First-principles data

Calculations on Na<sub>2</sub>TeI<sub>6</sub> (space group R-3) with r2SCAN+rVV10 yield an energy above hull of 0.0 meV/atom, a cohesive energy of 2.23 eV/atom, a density of 4.52 g/cm³ and a formation energy with spin-orbit coupling of -0.719 eV/atom.